| compound | space group | system | functional | remark | result |
|---|---|---|---|---|---|
| Dy2O2Te | I4/mmm | - | DFT-r2SCAN | - | mh (∥ ab) 0.32 mₑ; hole effective mass along c 5.2 mₑ |
| Mg6MnSe8 | Fm-3m | - | DFT-r2SCAN | - | energy above hull (E_hull) 29 meV/atom; cohesive energy 3.53 eV atom⁻¹; crystal density 4.32 g cm⁻³ |
| Sc3Zr3FeBi2 | P-62m | - | r²SCAN+SOC | - | Sc orbital magnetic moment (spin quantization axis along c) -0.003 Bohr magnetons; Zr orbital magnetic moment (spin quantization axis along c) 0.001 Bohr magnetons |
| Zn3Ga3Te2SeI3 | P31m | lattice fixed to that of Hg3Ga3Te2SeI3 | ωB97X | - | calculated bandgap energy 5.93 eV |
| Ti3Cr2Ge3 | P63/mcm | - | DFT-r2SCAN | - | average energy of a set of vacancies 1.25 eV |
| Sc3MgN | P21/m | - | DFT-r2SCAN | - | logarithmic derivative of the magnetic moment with respect to volume 0.47; bulk modulus −V(∂P/∂V) 71.7 GPa |
| K2H6CoP2O8 | C2/m | neutral H vacancy (next to 1 P), 38-atom cell | BLYP | - | calculated gap between the highest occupied and lowest unoccupied levels 0.416 eV |
| Ba4Sb2S | I4/mmm | - | DFT-PBEsol | - | orientationally averaged effective hole mass (harmonic average) 0.533 mₑ |
| CuAl3P2Se2 | P-4m2 | - | DFT-r2SCAN | - | dω/dP of the highest-frequency phonon 5.3 cm-1/GPa; Grüneisen parameter of the highest-frequency mode 0.94; minimum of −∂ln ωi/∂ln V over modes with ωi ≥ 50 cm-1 -1.1; B0 81 GPa |
| C6H9NO6 | Cc | - | DFT-HSE06 | - | calculated smallest direct band-gap energy Eg,dir 6.71 eV; calculated energy gap including spin-orbit interaction 6.69 eV |
| C7H6AgClO3 | C2/c | - | r²SCAN+rVV10 | - | shortest H–O distance 0.98 Å; shortest H–C distance 1.08 Å; shortest C–O distance 1.27 Å; NN C–C separation 1.38 Å; shortest C–Cl distance 1.73 Å; shortest Ag–O distance 2.10 Å |
| ZrSn3S8 | P2/m | - | HLE17 | - | calculated bandgap energy 0.84 eV |
| Sc3AlN4 | I4/mmm | +0.5% biaxial strain in the (001) plane | vdW-DF-cx | - | volume 10.7 A^3/atom |
| weberite-type Ag2CoAlF7 | - | - | DFT-r2SCAN | - | maximum site-projected spin moment 2.697 Bohr magnetons |
| Cs2NaGdBr6 | Fm-3m | - | r²SCAN+rVV10 | - | volume magnetization μ0M 0.23 T |
| HfTaMoSe6 | C2 | - | r²SCAN+rVV10 | - | site magnetic moment (max.) 0.32 Bohr magnetons |
| Ca2CuGa7 | P-4m2 | - | DFT-r2SCAN | - | Cu NQCC (absolute value) 11.9 MHz; highest NQR transition frequency for Cu 5.97 MHz |
| Li2Ti6O13 | C2/m | Al on Ti's site, site 4i at 0.23 0 0.77 | r²SCAN with HSE06 band edges | further charges may be stable | no-phonon line energy for electron trapping by the defect in charge state 0 3.44 eV; relaxation energy for electron capture in charge state 0 1.44 eV; mean energy of the phonons coupled to electron capture by a center of charge 0 60 meV; lower-bound estimate of the Huang–Rhys parameter S for electron trapping in charge state 0 23.9; classical energy barrier to non-radiative electron capture by the defect in charge state 0 0.69 eV; emission maximum assuming radiative electron capture by a center of charge 0 2.00 eV |
| MnNb3Se8 | P-6m2 | - | r²SCAN+rVV10 | - | g(EF) 0.35 per eV per atom |
| scheelite LuNbO4 | - | - | r²SCAN+rVV10 | - | volume 11.7 A^3/atom |
| V2O5 | C2/m | - | r²SCAN+SOC | - | intrinsic electrical conductivity in the most conductive direction divided by the relaxation time at 900 K 0.00016 ×10¹⁸ per Ω m s; second-highest principal conductivity over scattering time at 900 K without doping 8.8e-05 ×10¹⁸ per Ω m s; smallest principal value of intrinsic σ/τ at 900 K 4.1e-05 ×10¹⁸ per Ω m s |
| CuScZrSe4 | Imma | - | DFT-r2SCAN | - | g(EF) 0.015 per eV per atom |
| Ba2Au3In4Sb | P-4m2 | - | DFT-r2SCAN | - | crystal density 8.75 g cm⁻³ |
| C12H16AgBF4N4O2 | P-4 | - | DFT-HSE06 | - | electronic dielectric constant 2.30; refractive index n 1.52; birefringence δ 0.052; below-bandgap Fresnel reflectance 0.042; electronic polarisability 29.2 Å³ per formula unit |